DFT results

cubic RuGe (Pm$\bar{3}$m) by LDA (remark: doubtful: differences from other cells or methods may come from unequal k-meshes, smearings or other settings) => mean coefficient of linear thermal expansion at room temperature 8.922 ×10⁻⁶ K⁻¹, macroscopic Grüneisen parameter at room temperature 2.314
BeO (P42/mnm) by r²SCAN (remark: doubtful: two programs disagree under PBEsol) => mean coefficient of linear thermal expansion at room temperature 4.517 ×10⁻⁶ K⁻¹, macroscopic Grüneisen parameter at room temperature 0.926 [experiment: BeO (P63mc): linear thermal expansion coefficient 7.6 10⁻⁶/K (298 to 973 K, 100% BeO ceramic), Grüneisen parameter 1.19 (298 K)]
cubic CuSbSn (F$\bar{4}$3m) by r²SCAN (remark: doubtful: the k-mesh, or the interpolation on it, may be too coarse) => mean coefficient of linear thermal expansion at room temperature 19.91 ×10⁻⁶ K⁻¹, macroscopic Grüneisen parameter at room temperature 2.405